Computed values

With AM05, we obtain for L12 LuPt₃ (Pm3̄m) a net magnetic moment of 0.00 μB per formula unit.